DFT results

With r2SCAN+rVV10, we obtain for Co2FeSi(111) on a Ni3N(0001) substrate an ideal work of separation of 4.47 J/m2, a minimum interfacial distance of 2.26 Å and a contact potential difference (CPD) of -0.66 eV.

Calculations on cubic SrZrO3(110) on a cubic ZrO2(110) substrate with r2SCAN+rVV10 yield an ideal work of separation of 1.99 J/m2, a minimum interfacial distance of 2.01 Å and an interface dipole potential step ΔV of 0.20 eV.

Calculations on Pm-3m ScAl3(111) on Fm-3m K2SiF6(111) with r2SCAN+rVV10 (remark: this method failed a lab check: work of separation) yield an ideal work of separation of 0.25 J/m2.

Calculations on the CuAu(101)/BaO-ended BaSnO3(001) interface with r2SCAN+rVV10 (remark: this method failed a lab check: a work of adhesion's change between two substrates) yield an ideal work of separation of 0.78 J/m2, a min(W_sep, 2γ_metal) of 0.78 J/m2 and a Young contact angle θY of 116 degrees.